{"formula": "AgZn5C3", "sg": "Pc, #7", "xc": "r²SCAN", "cell volume (72 atoms) [Å³]": 955.4}
{"formula": "SrZnSbF", "sg": "P4/nmm, #129", "xc": "GGA-PBE", "volume of the unit cell [Å³]": 179.6, "number of atoms in the cell": 8}